Calculated properties

compound & space group & method & result \\
\hline
In$_3$AsSb$_2$ & I-4m2 & AM05 & unit cell volume 398.1 Å³; number of atoms in the cell 12 \\
TaCu & Cmcm & GGA-PBEsol & unit cell volume (8 atoms) 116.4 Å³ \\
Sc$_2$TiIn$_3$ & Cmmm & r²SCAN & unit cell volume 510.0 Å³; number of atoms in the cell 24 \\
Y$_2$ScGaN$_4$ & R-3m & GGA-PBEsol & unit cell volume (hexagonal axes, 24 atoms) 294.1 Å³ \\
Fr$_2$DyAgCl$_6$ & Fm-3m & r2SCAN+rVV10 & unit cell volume (40 atoms) 1214 Å³; volume per atom 30.34 Å³ \\
Zr3TiRh4 & P4/mmm & PET-OMAD-S (machine-learned potential) & unit cell volume (8 atoms) 131.3 Å³ \\
bronze-phase TiO$_2$ & - & r²SCAN & unit cell volume (Z = 8) 286.8 Å³ \\
NbWCN & Pmn2$_1$ & LDA & unit cell volume (8 atoms) 82.63 Å³ \\
TiAgIn & P6$_3$/mmc & LDA & unit cell volume 105.2 Å³; number of atoms in the cell 6; volume per atom 17.53 Å³ \\
Nb3Mo5 & Imm2 & r²SCAN & unit cell volume 262.7 Å³; number of atoms in the cell 16 \\
ScAsO$_3$ & R3m & SOGGA11 & unit cell volume (hexagonal axes) 239.2 Å³; number of atoms in the cell 15; volume per atom 15.94 Å³ \\
full-Heusler NbFe$_2$Al & - & GGA-PBE & unit cell volume (16 atoms) 207.4 Å³ \\
Cu3Au-type SnNi$_3$ & - & r2SCAN+rVV10 & unit cell volume 49.87 Å³; number of atoms in the cell 4 \\
SbGaAlAs$_3$ & C222$_1$ & HSE & unit cell volume 603.0 Å³; number of atoms in the cell 24 \\
Ti$_4$Fe$_3$Co & Im-3m & r²SCAN & unit cell volume 209.0 Å³; number of atoms in the cell 16 \\
RbNbO$_3$ & P4mm & HSE & unit cell volume (Z = 1) 82.66 Å³ \\
Sr3Al5P & P-62m & r²SCAN & unit cell volume (9 atoms) 224.9 Å³; volume per atom 24.99 Å³ \\
PdS$_2$ & Pbca & GGA-PBEsol & unit cell volume (12 atoms) 224.1 Å³ \\
MgSn$_2$Bi$_2$ & Cmc2$_1$ & r²SCAN & unit cell volume (Z = 4) 575.2 Å³; volume per atom 28.76 Å³ \\
MgCu$_2$SnSe$_3$Te & Cm & rVV10 & unit cell volume (16 atoms) 426.3 Å³ \\
Cr$_2$MnB$_2$ & P4/mbm & GGA-PBE & unit cell volume (Z = 2) 88.70 Å³ \\
TiO(SO$_4$) & Pnma & r2SCAN+rVV10 & unit cell volume 330.7 Å³; number of formula units Z 4 \\
Sc$_2$ZrS$_4$ & Cmmm & r2SCAN-L & unit cell volume 275.9 Å³; number of atoms in the cell 14 \\
Cd$_2$HfSnO$_6$ & P4/m & GGA-PBEsol & unit cell volume 124.8 Å³; number of formula units Z 1 \\
BaPTe3 & P21/c & r2SCAN+rVV10 & unit cell volume 700.2 Å³; number of formula units Z 4; volume per atom 35.01 Å³ \\
GeHgTe$_2$ & R-3m & PET-MAD-S 1.6 (machine-learned potential) & unit cell volume (hexagonal axes, 12 atoms) 330.8 Å³ \\
Al2Mo4O9 & P-3 & r2SCAN+U & unit cell volume (30 atoms) 321.9 Å³; volume per atom 10.73 Å³ \\
KNa$_2$P & Pmmn & r2SCAN+D3(BJ) & unit cell volume (8 atoms) 214.7 Å³; volume per atom 26.84 Å³ \\
Ru$_3$NiGa$_2$ & P-3m1 & BEEF-vdW & unit cell volume 81.10 Å³; number of atoms in the cell 6; volume per atom 13.52 Å³ \\
Sr$_2$CaMoO$_6$ & Fm-3m & SevenNet-0 (machine-learned potential) & unit cell volume 582.2 Å³; number of formula units Z 4 \\
L12 PdCu$_3$ & Pm-3m & CHGNet 0.3.0 (machine-learned potential) & unit cell volume 51.19 Å³; number of formula units Z 1 \\
perovskite KNiF3 & Pm-3m & r2SCAN+D4 & unit cell volume (Z = 1) 64.00 Å³ \\